{"compound": "monoclinic MnV2P3O12", "space_group": "No. 15", "method": "r²SCAN+U", "magnetic moment [μB/atom]": 0.11}
{"compound": "Y2Co2Sn", "space_group": "Cmmm", "method": "r2SCAN", "magnetic moment [μB/atom]": 0.00}
{"compound": "tetragonal Ni3Pt2Pd2Mn", "space_group": "No. 107", "system": "(1+1) SL", "method": "r2SCAN", "magnetic moment [μB/atom]": 0.96}
{"compound": "monoclinic VH2Cl6", "space_group": "No. 5", "method": "r²SCAN+U+rVV10", "magnetic moment [μB/atom]": 0.11}